Au4In7Sn (P-43m) / PBE / unit cell volume (Z = 1) 296.5 Å³ / volume per atom 24.71 Å³
SnKAs (P6$_{3}$mc, No. 186) / rev-vdW-DF2 / volume of the conventional unit cell (6 atoms) 194.6 Å³
Er₃NiAl₃Ge₂ (P6̄2m, no. 189) / r2SCAN / volume of the unit cell (Z = 1) 167.7 Å³
Pt$_{2}$MgSi (I4/mmm, No. 139) / PBEsol / cell volume 115.7 Å³ / number of atoms in the cell 8
antiperovskite Na$_{3}$TeH / r2SCAN / volume of the conventional unit cell 105.2 Å³ / number of formula units Z 1 / volume per atom 21.04 Å³
AlNi$_{4}$Gd (Cmmm, No. 65) / r2SCAN / volume of the unit cell 167.4 Å³ / number of atoms in the cell 12 / volume per atom 13.95 Å³
Pb$_{5}$S$_{4}$Se (R-3m, No. 166) / MACE-MPA-0 (machine-learned potential) / unit cell volume (hexagonal axes, 30 atoms) 835.3 Å³
Al$_{3}$Ga$_{3}$P$_{2}$Sb$_{4}$ (P3m1, No. 156) / LDA / unit cell volume 305.7 Å³ / number of formula units Z 1 / volume per atom 25.47 Å³
germanium carbide (P6$_{3}$/mmc, No. 194) / rev-vdW-DF2 / conventional cell volume (Z = 2) 64.66 Å³
WMnSr$_{2}$O$_{6}$ (P2$_{1}$/c, No. 14) / r2SCAN+rVV10 (remark: not the ground state) / unit-cell volume (20 atoms) 254.6 Å³
high-pressure delta-vanadium pentoxide / WC / volume of the conventional unit cell (Z = 4) 282.9 Å³ / volume per atom 10.10 Å³
ZnIn2SnO6 (Ibca) / HSE06 / unit-cell volume (Z = 8) 987.2 Å³
Sc$_{3}$Ga$_{2}$N$_{5}$ (R3m, No. 160) / r2SCAN / unit cell volume (hexagonal axes) 396.8 Å³ / number of formula units Z 3
InNi$_{2}$Zr$_{2}$ (P4/mbm, No. 127) / MACE-MPA-0 (machine-learned potential) / cell volume (10 atoms) 174.8 Å³
Ba$_{4}$Si$_{2}$Te$_{7}$S (Pm, No. 6) / PBEsol / unit cell volume 504.4 Å³ / number of formula units Z 1
Al$_{2}$Ga$_{2}$SiO$_{8}$ (C2/m, No. 12) / MACE-MPA-0+D3(BJ) (machine-learned potential) / conventional cell volume (Z = 2) 267.0 Å³ / volume per atom 10.27 Å³